According to r2SCAN, ordered Hg0.5Cd0.5Se [P3m1] has a C33 of 80.29 GPa, a C44 of 11.61 GPa, a Poisson's ratio (Voigt–Reuss–Hill average) of 0.375, a longitudinal wave velocity of the polycrystalline aggregate of 3.218 km s⁻¹, a transverse sound velocity v_t of the polycrystalline aggregate of 1.438 km s⁻¹ and a Debye temperature (elastic) of 156.7 K.

At the PBEsol level, K3Sb [P63/mmc] shows a C33 of 28.94 GPa, a C44 of 4.93 GPa, a Poisson's ratio (Voigt–Reuss–Hill average) of 0.277, a longitudinal wave velocity of the polycrystalline aggregate of 3.054 km s⁻¹, a transverse sound velocity v_t of the polycrystalline aggregate of 1.697 km s⁻¹ and a Debye temperature (elastic) of 161.9 K.